Crystal & Symmetry & Functional & Interband ε2 (3 eV) & Interband ε2 (5 eV) \\
\hline
La2MgRuC & P4/mmm & r²SCAN & 9.2 & 6.1 \\